First-principles data

| crystal | space group | method | remark | result |
|---|---|---|---|---|
| Li5SbO | F-43m | GGA-PBE | - | cell volume V (28 atoms) 474.7 Å³ |
| cubic TiAgCu2 | Fm-3m | EAM (force field) | - | unit cell volume 238.6 Å³; number of formula units Z 4; volume per atom 14.91 Å³ |
| monoclinic Pd6AuAs | C2/m | r2SCAN meta-GGA | - | unit cell volume (Z = 2) 246.6 Å³ |
| Mg2HfTiN4 | C2/c | r2SCAN+rVV10 | - | cell volume V 334.7 Å³; number of formula units Z 4 |
| face-centered cubic Pt | - | r2SCAN meta-GGA | - | volume of the conventional unit cell (4 atoms) 61.16 Å³ |
| rhombohedral Mg2SbI | R3m | PBE+D3(BJ) | - | volume of the unit cell (hexagonal axes, 12 atoms) 419.2 Å³ |
| rhombohedral GaAlAsSb | R3m | MACE-MPA-0 (machine-learned potential) | - | unit cell volume (hexagonal axes) 316.5 Å³; number of formula units Z 3 |
| tetragonal Cu2AlS2Cl | I-4m2 | r2SCAN+rVV10 | - | conventional cell volume 221.3 Å³; number of formula units Z 2 |
| monoclinic Ag6GeMoS8 | Pm | PET-OMat-S (machine-learned potential) | - | unit-cell volume (Z = 1) 372.1 Å³ |
| KRbCo2O3 | R-3m | CHGNet 0.3.0 (machine-learned potential) | not the ground state | conventional cell volume (hexagonal axes, Z = 3) 541.0 Å³; volume per atom 25.76 Å³ |
| Sr2ZnTeO6 | C2/m | SevenNet-0+D3(BJ) (machine-learned potential) | - | unit-cell volume (20 atoms) 254.6 Å³ |
| tetragonal Cd2PdO4 | P4122 | r2SCAN meta-GGA | - | unit cell volume 370.4 Å³; number of atoms in the cell 28 |
| tetragonal SmCoAsO | P4/nmm | r2SCAN meta-GGA | - | unit cell volume 128.1 Å³; number of formula units Z 2 |
| monoclinic Mg3VN2Se2 | P21 | r2SCAN+rVV10 | - | cell volume V (16 atoms) 269.4 Å³; volume per atom 16.84 Å³ |
| orthorhombic Na3Ag2F5 | Immm | vdW-DF | - | cell volume V 301.1 Å³; number of atoms in the cell 20 |
| trigonal NaGaSTe | P-3m1 | rVV10 | - | unit cell volume (8 atoms) 220.3 Å³ |
| Pt2CuAl | P4/mmm | GGA-PBEsol | - | unit-cell volume 54.43 Å³; number of formula units Z 1 |
| cubic RuSi | Fm-3m | GGA-PBE | - | cell volume V (Z = 4) 116.6 Å³ |
| monoclinic IrV3O9 | C2/c | r2SCAN+U+rVV10 | - | volume of the conventional unit cell 780.5 Å³; number of atoms in the cell 52 |
| monoclinic In5GaSe6 | Cm | PET-MAD-S 1.6+D3(BJ) (machine-learned potential) | - | volume of the conventional unit cell (24 atoms) 683.2 Å³ |
| orthorhombic Cs2MgAu4 | Pnma | r2SCAN meta-GGA | - | unit cell volume 911.7 Å³; number of formula units Z 4 |
| tetragonal ScRh2Si2 | I4/mmm | r2SCAN meta-GGA | - | unit-cell volume (10 atoms) 153.8 Å³ |
| orthorhombic CaCuAl4 | Cmcm | r2SCAN+rVV10 | - | unit cell volume (24 atoms) 426.2 Å³; volume per atom 17.76 Å³ |
| orthorhombic Pt2CuLi | Pmmm | GGA-PBEsol | - | unit cell volume 53.07 Å³; number of formula units Z 1 |